DFT results

La4Y2Ge3Se3 (space group C2/m) was studied in DFT-HSE06 (remark: doubtful: it includes the strain energy of another functional's geometry), where its formation energy from the elements equals -1.6 eV atom⁻¹.
ZnRh₄Ge₂ (space group P4/mmm) was studied in optB88-vdW (remark: doubtful: it includes the strain energy of another functional's geometry), where its formation energy from the elements equals -0.3 eV atom⁻¹.